Computed values

Pt7InSb2 in I4/mmm was studied in r2SCAN, where its CIELAB lightness equals 83, its CIELAB a* equals 1, its CIELAB b* equals 4 and its CIE 1976 a,b chroma equals 4.

Ba2ZnN2 in I4/mmm (calculated at 300 K) was studied in r2SCAN, where its grain-interior phonon thermal conductivity parallel to a at 100 nm grain size equals 2.1 W/(m K), its lattice thermal conductivity κ_L of an individual 100 nm crystallite along the b axis equals 2.1 W/(m K) and its intragrain lattice thermal conductivity along c for a grain size of 100 nm equals 2.6 W/(m K).

A Li substitutional on Mg in Ba2MgC6O6N6 in R-3 was studied in r2SCAN with HSE06 band edges (remark: further charges may be stable), where its unpaired electron number in the q = 0 state equals 1 and its unpaired electron number in the q = -1 state equals 0.00.

Within r2SCAN, HfZnIn in P-6m2 is found to have a bare Drude plasma energy of 3.87 eV, a minimum Drude plasma frequency over polarization directions of 2.74 eV, a lowest plasmon energy ħω_pl of 13.45 eV, an α_s (opaque sample) of 47 %, a luminous transmittance of a 10 nm thick film of 25 % and a width of the hyperbolic region of 0.00 eV.

2H-CrS2 ([11-20]–[0001] shear strain: +3.6%) was studied in rVV10, where its softest optical mode frequency at q = 0 (negative if unstable) equals 20.38 cm⁻¹.

Within PBEsol+DMFT at 600 K with a fixed double counting, paramagnetic, Mn3FeSi6 in Pcc2 (double counting: fixed, bands: pbesol, kelvin: 600) is found to have a paramagnetic DMFT band gap of 0.0 eV, a max. long-lived local moment m_z (DMFT, PM phase) of 1.83 μ_B and a largest DMFT instantaneous local moment m_inst along the spin quantisation axis of 2.43 μ_B.

Within MACE-MPA-0 (machine-learned potential), Fe5Si in P-62m (+0.5% equibiaxial strain in (0001)) is found to have a volume per atom of 11.5 Å³/atom.

Within r2SCAN+rVV10 shifted to the HSE06 gap, C9H12N4S in P-1 is found to have a refractive index n at 19° from [100] (λ = 589 nm) of 1.60, a n (λ = 589 nm, E at 43° to c) of 1.99 and a n (λ = 589 nm, E at 47° to b) of 2.33.

Within PBEsol, TiO2(B) in C2/m (+1% [010] uniaxial strain) is found to have a static dielectric constant of 34.0. As measured, unstrained TiO2 (rutile, P42/mnm) has a static permittivity of 100 (ceramic).

Au3Ge2Sb2 in P-1 was studied in r2SCAN, where its volume-specific absorption cross-section σ_abs/V of a small sphere in H₂O (400–700 nm) equals 6.9 μm²/μm³ and its volume-specific absorption cross-section σ_abs/V of a small sphere in H₂O (700–1350 nm) equals 1.4 μm²/μm³.

Within HSE06, CaBePH in P3m1 is found to have a calculated minimum direct energy gap of 3.06 eV and a calculated fundamental gap including spin–orbit effects of 1.81 eV.

Within WC, SrLaZn2Si2 in P-3m1 is found to have a volume per atom of 22.6 Å³/atom.

the cubic Si (100)/rhombohedral Ba2NF (10-14) heterojunction was studied in r2SCAN+rVV10 with HSE06 band edges, where its valence band step from Ba2NF to Si equals 0.30 eV and its conduction band step from Ba2NF to Si equals -0.42 eV.

Mg2TaPt3Sb3 in Cc was studied in r2SCAN, where its electron effective mass m_n* (density of states) equals 0.22 m₀, its effective DOS N_c (T = 300 K) equals 2.5e+18 per cm³, its ΔE to next CB equals 0.93 eV, its effective mass (holes) equals 0.44 m₀, its density of states effective mass of holes equals 0.55 m₀ and its hole effective density of states (Nv) at room temperature equals 1e+19 per cm³.

Within r2SCAN, MgCoRhGe in F-43m is found to have a 3d orbital population per Co atom (occupied states) of 8.0, a centre of gravity of the occupied Co 3d states with respect to the Fermi energy of -1.90 eV, a 4d orbital population per Rh atom (occupied states) of 8.7, a centre of gravity of the occupied Rh 4d states with respect to the Fermi energy of -2.92 eV, a 4s orbital population per Ge atom (occupied states) of 1.4 and a centre of gravity of the occupied Ge 4s states with respect to the Fermi energy of -9.91 eV.

Li3NdSb2 in P-3m1 was studied in r2SCAN, where its volume per atom equals 22.4 Å³/atom.